At the DFT (PBEsol) level, Hg₅SSe₄ [R3m] shows a cell volume (hexagonal axes) of 843.6 Å³, a number of atoms in the cell of 30 and a volume per atom of 28.12 Å³.

According to DFT (PBEsol), the magnesium tin oxide MgSn₂O₃ [P3m1] has a unit-cell volume (Z = 2) of 206.9 Å³.

At the DFT (PBE) level, the copper zinc oxide CuZnO₂ [R3m] shows a volume of the unit cell (hexagonal axes) of 144.7 Å³, a number of formula units Z of 3 and a volume per atom of 12.06 Å³.

At the PBEsol+D3(BJ) level, Sn₂CTe₆ [C222] shows a unit cell volume (Z = 2) of 715.6 Å³.

At the MACE-MPA-0 (machine-learned potential) level, the Mn-Al-Sn compound Mn₃Al₂Sn [P3̄m1] shows a conventional cell volume (Z = 1) of 87.45 Å³ and a volume per atom of 14.58 Å³.

According to PET-OMat-S (machine-learned potential), the Ta-Pt compound TaPt₈ [I4/mmm] has a cell volume (18 atoms) of 282.9 Å³.

According to r2SCAN+rVV10, the silver rhodium telluride AgRh₂Te₄ [C2/m] has a volume of the conventional unit cell of 660.2 Å³ and a number of formula units Z of 4.

According to DFT (r2SCAN), the Y-Zn-Cu compound YZn₃Cu₂ [Cmmm] has a unit cell volume of 188.5 Å³, a number of atoms in the cell of 12 and a volume per atom of 15.71 Å³.

At the r2SCAN+D3(BJ) level, CdI2-type SiS2 [P-3m1] shows a volume of the conventional unit cell of 54.32 Å³ and a number of atoms in the cell of 3.

At the r2SCAN+rVV10 level, chalcopyrite LiInSe₂ shows a cell volume of 413.4 Å³ and a number of formula units Z of 4.

According to DFT (PBE), the zirconium ruthenium carbide ZrRu₃C [Pm3̄m] has a conventional cell volume (Z = 1) of 68.40 Å³ and a volume per atom of 13.68 Å³.

According to DFT (r2SCAN), LaSCl [Pnma] has a conventional cell volume (12 atoms) of 301.0 Å³.

At the r2SCAN+U level, the ytterbium titanium fluoride YbTiF₆ [P1̄] shows a cell volume (Z = 1) of 131.2 Å³.

According to r2SCANh, the zinc palladium tin oxide Zn₁₅PdSn₈O₃₂ [P1̄] has a unit cell volume (56 atoms) of 648.5 Å³.

According to PBE+D3(BJ), InSbSeTe₂ [R3m] has a unit cell volume (hexagonal axes) of 431.3 Å³ and a number of atoms in the cell of 15.

According to PET-OMat-S (machine-learned potential), SiGe₇ [Pmm2] has a cell volume of 187.3 Å³ and a number of formula units Z of 1.

According to hybrid DFT (HSE06), the lutetium silver phosphide LuAgP₂ [P4/nmm] has a cell volume V of 144.3 Å³, a number of formula units Z of 2 and a volume per atom of 18.04 Å³.

At the MACE-MPA-0 (machine-learned potential) level, the Sr-Pd-Ga compound SrPd₂Ga [R3̄m] shows a unit cell volume (hexagonal axes) of 270.3 Å³ and a number of atoms in the cell of 12.

According to HISS, AgBiSb₂Te₄ [I4/mmm] has a cell volume V (Z = 2) of 480.0 Å³.

According to PET-OMAD-S (machine-learned potential), the Ru-Pd-Al-Ga compound Ru₃Pd₃Al₄Ga₂ [C2/m] has a cell volume (Z = 2) of 325.7 Å³.

At the PBE+D3 level, InGa₂PAs₂ [P3m1] shows a cell volume V (6 atoms) of 146.0 Å³ and a volume per atom of 24.34 Å³.

At the RPBE level, cubic CeO₂ shows a unit cell volume of 166.9 Å³, a number of formula units Z of 4 and a volume per atom of 13.91 Å³.

According to DFT (r2SCAN), Al₃B₂Sb₅ [I4̄m2] has a conventional cell volume (Z = 2) of 494.0 Å³.

At the DFT (PBE) level, alpha-MnTe shows a conventional cell volume of 94.26 Å³ and a number of formula units Z of 2.

At the DFT (r2SCAN) level, the W-Mo compound W₆Mo [R3̄] shows a unit cell volume (hexagonal axes, 21 atoms) of 332.8 Å³.

At the DFT (r2SCAN) level, the Pa-Ni-Ag compound PaNiAg₄ [F4̄3m] shows a unit-cell volume of 440.6 Å³ and a number of formula units Z of 4.

At the BLYP level, the cadmium zirconium nitride CdZrN₂ [P3m1] shows a unit cell volume (Z = 1) of 58.91 Å³.

At the PET-OMAD-S (machine-learned potential) level, Ca₂Mg₂Si₃Ge₃ [Pm] shows a cell volume of 228.0 Å³ and a number of formula units Z of 1.

At the DFT (r2SCAN) level, NaMgP [P4/nmm] shows a conventional cell volume of 127.7 Å³ and a number of formula units Z of 2.

According to r2SCAN+rVV10, C₁₀H₁₄N₂O₂S [P1̄] has a cell volume of 549.3 Å³, a number of formula units Z of 2 and a volume per atom of 9.470 Å³.

According to DFT (r2SCAN), Na2CuTaS4 [I-42m] has a volume of the conventional unit cell (Z = 2) of 323.4 Å³.

According to DFT (r2SCAN), SnGeO₄ [I4̄m2] has a unit cell volume of 143.9 Å³ and a number of formula units Z of 2.